| compound | space group | system | theory | surface electron affinity χ [eV] |
|---|---|---|---|---|
| rhombohedral GaInO2 | R-3m, #166 | (11-20)-oriented surface, slab thickness = 4.5 Å | hybrid DFT (HSE06) | 4.16 |
| tetragonal Al4InSb5 | I-4m2, #119 | (100)-oriented surface, slab thickness = 8.8 Å | HISS+SOC | 3.94 |